DFT results

We ran MACE-MPA-0 (machine-learned potential) on Ir₅V₄W (P4/mmm, tetragonal) and found that its cell volume V (10 atoms) is 141.0 Å³.
We ran r2SCAN on Ga₂GeMg (P4/mmm, tetragonal) (remark: doubtful: it relaxed to a cell whose proportions differ from the given one's by over 8%) and found that its unit cell volume (Z = 1) is 72.43 Å³ and its volume per atom is 18.11 Å³.